With PET-MAD-S 1.6 (machine-learned potential), we obtain for Ir2PtRh3Ti2 (Fmmm) a conventional cell volume (32 atoms) of 455.6 Å³.
With DFT (PBEsol), we obtain for GdPdSb (F-43m) a volume of the unit cell of 281.2 Å³ and a number of formula units Z of 4.